compound & symmetry & method & result \\
\hline
Au2CuSn & R3m & HSE06 & unit cell volume (hexagonal axes, Z = 3) 229.6 Å³; volume per atom 19.13 Å³ \\
Ag2CuPS4 & Ama2 & HSE06 & unit cell volume (Z = 4) 647.7 Å³ \\
LaSnO & P4/nmm & r2SCAN & unit cell volume (Z = 2) 140.8 Å³ \\
ZnSc2S4 & Fd-3m & PBE & unit cell volume 1172 Å³; number of atoms in the cell 56; volume per atom 20.92 Å³ \\